ScMg2Zn6 (P6/mmm)
functional: r²SCAN
smallest zinc–zinc separation d$_{min}$: 2.51 Å
Mg–Zn nearest-neighbor distance: 2.94 Å
Sc–Zn nearest-neighbor distance: 2.94 Å

MnAs2O4 (P42/mbc)
functional: r2SCAN+U
As–O nearest-neighbor distance: 1.73 Å
Mn–O nearest-neighbor distance: 2.11 Å